First-principles data

formula, space group, method, result, experiment
Ru2PtAl3, Cmmm, r2SCAN, shear modulus 126 GPa; Young's modulus 317 GPa; Poisson ratio 0.26; density 9.82 g/cm³; hydrostatic bulk modulus 220 GPa; universal anisotropy index 0.05, -
Ca(VO)₂(PO₄)₂, Fdd2, r2SCAN+U, shear modulus 74 GPa; Young's modulus 185 GPa, -
ordered Sr₂CuW₀.₅Mo₀.₅O₆, P4/m, r2SCAN, shear modulus 60.0 GPa; Young's modulus 158 GPa; Poisson ratio 0.31; density 6.37 g/cm³; hydrostatic bulk modulus 139 GPa; universal anisotropy index 0.46, -
Y3Ni2PdIn3, P-62m, r2SCAN, shear modulus 34.5 GPa; Young's modulus 92.1 GPa; Poisson ratio 0.34; density 7.44 g/cm³; hydrostatic bulk modulus 93.2 GPa; universal anisotropy index 1.0, -
Na₂TlW₂Mo₂O₁₂, P4̄m2, r2SCAN, shear modulus 114 GPa; Young's modulus 291 GPa, -
C₇H₅BrN₂, P2₁/c, r2SCAN+rVV10, shear modulus 5.1 GPa; Young's modulus 13.4 GPa; Poisson ratio 0.30; density 2.01 g/cm³; hydrostatic bulk modulus 11.1 GPa; universal anisotropy index 5.6, -
YGeSiH₄BrF₂, P2/m, r2SCAN, shear modulus 8 GPa; Young's modulus 20 GPa, -
Hf₂ZrGe₂, P4/mbm, r2SCAN, shear modulus 91 GPa; Young's modulus 224 GPa, -
zinc metavanadate, Pbcn, r2SCAN+rVV10, shear modulus 67 GPa; Young's modulus 178 GPa, -
mercury, P6/mmm, r2SCAN, shear modulus 2.7 GPa; Young's modulus 7.9 GPa; Poisson ratio 0.43; density 12.3 g/cm³; hydrostatic bulk modulus 19.9 GPa; universal anisotropy index 9.0, "Hg (solid, R-3m): Young's modulus = 27.4 GPa (83 K), Poisson's ratio = 0.364 (83 K), density = 14.2 g/cm³ (solid), bulk modulus = 38.2 GPa (solid, below room temperature)"
NiAuF, Pmn2₁, r2SCAN, shear modulus 32.5 GPa; Young's modulus 84.0 GPa; Poisson ratio 0.29; density 10.5 g/cm³; hydrostatic bulk modulus 65.0 GPa; universal anisotropy index 1.1, -
Sr₁₆Cu₈O₂₃, P1̄, r2SCAN+U, shear modulus 57 GPa; Young's modulus 145 GPa, -